Computed values

## W₅MoCr₄ (space group P4/mmm)
DFT (r2SCAN) results
absolute value of the spin moment μS at the Cr site (SOC included): 0.09 μB
total ms (with SOC): 0.16 μB per formula unit

## TiAuAl (space group P63/mmc)
DFT (r2SCAN) results
distance between the nearest gold and aluminum atoms: 2.54 Å
closest Ti–Ti contact distance: 2.92 Å

## CsNa₅Sb₂ (space group Immm)
r2SCAN+rVV10 results
E_above_hull: 48 meV per atom
cohesive energy (E_coh): 2.02 eV atom⁻¹
density ρ: 2.68 g/cm³
ΔEf with SOC: -0.517 eV atom⁻¹

## amorphous Zn53Ga39Sn8 oxide
r2SCAN+rVV10 results
remark: a learned potential made the glass
harmonic specific heat at 100 K: 0.215 kJ/(kg K)
harmonic specific heat at 150 K: 0.311 kJ/(kg K)
harmonic specific heat at 200 K: 0.384 kJ/(kg K)
harmonic specific heat at 250 K: 0.439 kJ/(kg K)
harmonic specific heat at 300 K: 0.478 kJ/(kg K)
harmonic specific heat at 400 K: 0.529 kJ/(kg K)

## Sr₃PdSn₃Bi₂ (space group P-62m)
r2SCAN+rVV10 results
⟨ε2^inter⟩ (800–2500 nm): 22

## WC-type CrC (space group P-6m2)
DFT (r2SCAN) results
unscreened plasma frequency: 3.87 eV
rms band velocity at the Fermi level: 3.94 ×10⁵ m/s
product of electrical resistivity ρ and carrier mean free path λ: 13.7 ×10⁻¹⁶ Ω m²
ωp,min: 3.64 eV
ħω_p (max): 4.30 eV
resistivity × MFP along the best axis: 11.2 ×10⁻¹⁶ Ω m²

## As₃N₅ (space group C2/c), pressure: 5 GPa
HSE12 results
calculated lowest direct band-gap energy E_dir: 4.118 eV

## Fe₅PbAl₄ (space group P4/mmm)
PBEsol+DMFT results
maximum long-time d-shell magnetic moment in the paramagnetic phase: 1.502 μB
maximum instantaneous local moment of a d shell: 2.134 μB
QP mass enhancement: 2.459

## BaSrSc₂S₆ (space group Cm)
MACE-MPA-0+D3(BJ) (machine-learned potential) results
ΔEf: -1.88 eV atom⁻¹

## Cs₂OsO₂F₄ (space group I4/mmm)
DFT (r2SCAN) results
E_above_hull: 9 meV per atom
cohesive energy (E_coh): 4.32 eV atom⁻¹
density ρ: 4.99 g/cm³
ΔEf with SOC: -2.254 eV atom⁻¹

## Ba₂ZnSe₃ (space group Pnma), (101) slab, a half layer of Zn termination above 2 Se
r2SCAN+rVV10 results
shift of the outer Zn atoms toward the vacuum, relative to the slab midplane: -0.58 Å

## SrVF₆ (space group R-3m)
ωB97X results
calculated electronic band gap: 8.95 eV

## KCmS₄ (space group P4/nbm)
DFT (r2SCAN) results
number of electrons in occupied 3p states per K atom: 6.0
centre of gravity of the occupied K 3p states with respect to the top of the valence band: -13.93 eV
occupation number n_6d per Cm atom: 1.9
occupation number n_5f per Cm atom: 7.1
occupied Cm 5f band center relative to the VBM: -2.96 eV
number of electrons in occupied 3p states per S atom: 4.5

## Rb₃BP₂ (space group C2/c), temp. 300 K
r2SCAN+rVV10 results
intragranular κ_lat along the a axis (grain size 100 nm): 0.68 W m-1 K-1
κL ∥ b (within one 100 nm grain): 0.46 W m-1 K-1
lattice contribution to the thermal conductivity along c within one grain of size 100 nm: 0.66 W m-1 K-1

## AlVMoO7 (space group Pnma), electrons
HSE06+SOC results
S at carrier concentration 1e+18 cm⁻³ and T = 300 K: -719 μV K⁻¹
S at carrier concentration 1e+19 cm⁻³ and T = 300 K: -521 μV K⁻¹
S at carrier concentration 1e+20 cm⁻³ and T = 300 K: -321 μV K⁻¹
S at carrier concentration 1e+21 cm⁻³ and T = 300 K: -110 μV K⁻¹

## Ti4Ir3 (space group I4/mmm)
DFT (r2SCAN) results
rms electron velocity at the Fermi level: 3.00 10⁵ m/s
unscreened plasma frequency along a: 3.54 eV
plasma energy along the b direction: 3.54 eV
plasma frequency for light polarized along c: 2.62 eV

## Sr₃Mg₄Pd₄ (space group Immm)
DFT (r2SCAN) results
ρλ along the worst axis: 31.9 ×10⁻¹⁶ Ω m²

## CaBe₃TeO₇ (space group P6₃mc)
DFT (r2SCAN) results
compression modulus: 150 GPa

## Ag₃In (space group Pmmn)
hybrid DFT (HSE06) results
remark: doubtful: it includes the strain energy of another functional's geometry
ΔEf: -0.07 eV atom⁻¹

## Pd₃Cu₂Ga₄ (space group C2/m)
DFT (r2SCAN) results
Cu-site Vzz: 1.40 ×10²¹ V/m²
Cu-site field-gradient asymmetry parameter: 0.38
magnitude of CQ(Cu): 7.46 MHz
highest NQR transition frequency for Cu: 3.82 MHz

## LiY2Si2 (space group P4/mbm), (221) surface
DFT (r2SCAN) results
specific surface energy: 1.30 J/m²

## SrCaSe₂ (space group P4/nmm), Li_Sr center
r2SCAN+rVV10 with HSE06 band edges results
remark: further charges may be stable
PL FWHM (300 K, electron capture, initial charge 0): 0.34 eV

## Ca₄SbAsO (space group I4mm)
r2SCAN+rVV10 results
density ρ: 3.69 g/cm³
E_compound − E_competing phases: 2 meV per atom
cohesive energy (E_coh): 4.44 eV atom⁻¹

## Be(H₂PO₂)₂ (space group P4₁2₁2)
r2SCAN+rVV10 results
compression modulus: 24 GPa

## HfRh/GaP(001) interface
DFT (r2SCAN) results
interface energy: 0.37 J/m²

## LiDyS₂ (space group R-3m)
DFT (r2SCAN) results
remark: 4f levels left out
E_above_hull: 0.0 meV per atom
density ρ: 4.76 g/cm³

## L12 VPd₃
SCAN+rVV10 results
remark: not the ground state; doubtful
magnetic moment: 0.32 μ_B/atom

## MgAl₂(CN₂)₄ (space group R-3m), (02-21) slab
r2SCAN+rVV10 results
specific surface energy: 0.73 J/m²

## tetragonal Tm₂Ge₂O₇
DFT (r2SCAN) results
Tm RMS displacement per axis at 298 K: 0.063 Å
Ge RMS displacement per axis at 298 K: 0.063 Å
O RMS displacement per axis at 298 K: 0.087 Å

## Ag₂BiZn₂GaTe₂O₁₂ (space group I4₁/acd), temperature: 300
DFT (r2SCAN) results
r2SCAN Boltzmann-transport lattice thermal conductivity κl along the best-conducting direction at 300 K: 1.57 W m-1 K-1
isotropic average of the lattice thermal conductivity tensor at 300 K without isotopic disorder (phonon Boltzmann equation, r2SCAN meta-GGA): 1.44 W m-1 K-1
four-phonon scattering rate of heat-carrying phonons normalized to their total rate at 300 K (Boltzmann equation, r2SCAN functional): 13.5 %
cutoff MFP giving half of the total lattice thermal conductivity at 300 K by the BTE with the r2SCAN meta-GGA: 38.7 nm
lattice contribution to the thermal conductivity along a at 300 K (Boltzmann transport, r2SCAN functional): 1.57 W m-1 K-1
BTE-calculated b-direction phonon thermal conductivity κph at 300 K in r2SCAN: 1.57 W m-1 K-1

## MgNb2O6 (space group Pbcn)
r2SCAN, quasi-harmonic to first order results
mean linear thermal expansion coefficient at 300 K from r2SCAN: 6.3 10⁻⁶/K
mean linear CTE (300–1000 K, r2SCAN): 7.7 10⁻⁶/K
mode-averaged Grüneisen parameter at 300 K calculated with the r²SCAN functional: 1.02
αV BT (300 K, r²SCAN): 2.73 MPa/K

## glassy (ZnO)₀.₈₂₆(In₂O₃)₀.₀₈₇(SnO₂)₀.₀₈₇
DFT (r2SCAN) results
remark: a learned potential made the glass
total dielectric constant (electronic + ionic): 13.470